Calculated properties

At the r2SCAN+rVV10 level, the ordered Mg0.25Zn0.75O (1 1 -1) surface (space group #8) (remark: from the mean of two faces 0.8 eV apart) shows a surface semilocal electron affinity of 4.21 eV and a surface semilocal ionisation energy of 5.98 eV.